Simulation summary

formula  space group  method  remark  result
CsAg4InSnAs4Se12  I-4  r2SCAN+rVV10  -  net moment 0.00 μB/formula unit
Pb2SiSe4  P21/c  r2SCAN+rVV10  -  total moment μ_tot 0.00 μB per formula unit
lithium cobalt arsenide (Li6CoAs2)  P-62m  PBEsol  another spin order may be lower  magnetic moment 0.57 μB/formula unit
OsP4  C2221  r2SCAN  -  magnetic moment 0.00 μB per formula unit
zinc manganese fluoride (ZnMnF6)  R-3  r2SCAN  -  total magnetic moment 3.00 μB per formula unit
BaSrGaNbO6  F-43m  PBE0  -  net magnetic moment 0.00 μB per formula unit
Zr-Cr-Fe compound Zr2CrFe3  R-3m  PBEsol+SOC  not the ground state; doubtful: the result may owe much to the strain of another method's geometry  total magnetic moment 4.28 μB per formula unit
Zr-Al-Sn compound Zr5AlSn3  P63/mcm  r2SCAN  -  magnetic moment 0.00 μB/formula unit
silver copper manganese selenide (AgCu2MnSe4)  Ama2  PBEsol  another spin order may be lower  magnetic moment 2.14 μB per formula unit
Gd-Ag compound GdAg2  I4/mmm  r2SCAN  other calculations of this phase find no net moment  net magnetic moment 7.30 μB/formula unit
niobium tungsten sulfide (NbWS4)  P-6m2  vdW-DF3-opt2  -  magnetic moment 0.00 μB per formula unit
PbMg7Hg8O16  C2/m  PBEsol  -  net magnetic moment 0.00 μB/formula unit
CaMnGe  Amm2  r2SCAN  the magnetic order is undecided  magnetic moment per formula unit 1.27 μB
BaFeSO6  P312  LDA  another spin order may be lower  magnetic moment 2.00 μB per formula unit
SbTeSe  C2/m  optB86b-vdW  -  total spin moment per formula unit 0.00 μB
YPdSb  P4/nmm  r2SCAN  -  total spin moment 0.00 μB per formula unit
sodium aluminum silicide (NaAlSi)  P4/nmm  r2SCAN  -  total magnetic moment per formula unit 0.00 μB
Fe4CoAl5  P4/mmm  N12  other calculations of this phase find no net moment  total magnetic moment per formula unit 2.20 μB
lutetium zirconium oxide (LuZr26O54)  Fm-3m  r2SCAN  -  total magnetic moment 0.00 μB/formula unit
Fe-Co-Ni compound FeCo2Ni  P2/m  LDA  another spin order may be lower  magnetic moment 6.05 μB per formula unit
beryllium tungsten oxide (BeWO4)  F-43m  PBEsol  -  magnetic moment per formula unit 0.00 μB
cesium chromium chloride (CsCr2Cl6)  P-31m  r2SCAN+U+rVV10  -  net moment per formula unit 7.00 μB
Cr5Si3  I4/mcm  BLYP  -  total spin moment 0.00 μB/formula unit
Rb2NaHoF6  I4/m  r2SCAN+SOC  other calculations of this phase find no net moment  total spin moment 3.95 μB per formula unit